Co5MgSc12 (Immm) / r2SCAN meta-GGA / cell volume (Z = 2) 711.0 Å³
Sn2CuCoTi2 (P3m1) / DFT (PBE) / unit cell volume 104.9 Å³ / number of formula units Z 1
LiBaBi (P63/mmc) / HSE06+D3 / cell volume V 185.2 Å³ / number of formula units Z 2
UBi3Tl3Se8 (R-3m) / r2SCAN+rVV10 / conventional cell volume (hexagonal axes) 1400 Å³ / number of atoms in the cell 45
Mn3Pb2O8 (C2/m) / DFT (PBE) / unit cell volume (26 atoms) 348.7 Å³ / volume per atom 13.41 Å³
SnHgLu (F-43m) / optB88-vdW / cell volume 321.8 Å³ / number of atoms in the cell 12 / volume per atom 26.82 Å³
VMn2F6 (P42/mnm) / r2SCAN+U+rVV10 / volume of the conventional unit cell (18 atoms) 230.9 Å³
Pd2AsPBr2 (P21) / DFT (PBE) / unit cell volume (12 atoms) 274.9 Å³
Cs2HfCl6 (caesium hafnium chloride) (Fm-3m) / SevenNet-l3i5 (machine-learned potential) / volume of the conventional unit cell 1241 Å³ / number of formula units Z 4
RuNbSi2 (P4/nmm) / DFT (PBEsol) / unit-cell volume (8 atoms) 117.2 Å³
CaCl2 (calcium dichloride) (Pnma) / r2SCAN meta-GGA / unit-cell volume 351.3 Å³ / number of atoms in the cell 12 / volume per atom 29.28 Å³
W2Nb2As3P5 (Cm) / PET-OMat-S (machine-learned potential) / volume of the unit cell 396.4 Å³ / number of formula units Z 2